With r²SCAN, we obtain for magnesium indium nitride (Mg<sub>4</sub>In<sub>2</sub>N) (space group I4<sub>1</sub>/amd, tetragonal) a unit-cell volume of 508.2 Å³, a number of formula units Z of 4 and a volume per atom of 18.15 Å³. With SevenNet-l3i5 (machine-learned potential), we obtain for ZrGa3 (space group I4/mmm) a unit-cell volume of 141.2 Å³ and a number of atoms in the cell of 8. With r²SCAN+U+rVV10, we obtain for Cs<sub>2</sub>CrBr<sub>2</sub>Cl<sub>4</sub> (space group Fmmm, orthorhombic) a unit-cell volume (36 atoms) of 1059 Å³ and a volume per atom of 29.41 Å³. Calculations on NdZnAsO (space group P4/nmm, tetragonal) with MACE-MPA-0 (machine-learned potential) yield a unit-cell volume (8 atoms) of 146.2 Å³ and a volume per atom of 18.27 Å³. Calculations on Be2Zn3S5 (space group R3m) with r²SCAN yield a unit-cell volume (hexagonal axes) of 525.6 Å³, a number of atoms in the cell of 30 and a volume per atom of 17.52 Å³. With GGA-PBEsol, we obtain for HgCd<sub>2</sub>STe<sub>2</sub> (space group Cm, monoclinic) a unit-cell volume (12 atoms) of 371.2 Å³. Calculations on TaNbN2 (space group P-6m2) with GGA-PBE yield a unit-cell volume of 43.76 Å³ and a number of atoms in the cell of 4. Calculations on the Ca-Co-Ni compound Ca<sub>2</sub>CoNi<sub>3</sub> (space group P6<sub>3</sub>/mmc, hexagonal) with r²SCAN yield a unit-cell volume of 186.1 Å³ and a number of atoms in the cell of 12. Calculations on monoclinic DyNbO<sub>4</sub> with HSE yield a unit-cell volume (24 atoms) of 293.3 Å³ and a volume per atom of 12.22 Å³. With GGA-PBE, we obtain for strontium lutetium aluminum germanide (SrLuAl<sub>4</sub>Ge<sub>4</sub>) (space group P2/m, monoclinic) a unit-cell volume of 218.4 Å³, a number of atoms in the cell of 10 and a volume per atom of 21.84 Å³. With r²SCAN, we obtain for LaAu<sub>2</sub>GeSb (space group P4/nmm, tetragonal) a unit-cell volume (10 atoms) of 231.1 Å³. Calculations on the Co-Ni-Cu-Al compound CoNiCuAl (space group I-4m2, tetragonal) with GGA-PBEsol yield a unit-cell volume of 89.66 Å³, a number of atoms in the cell of 8 and a volume per atom of 11.21 Å³.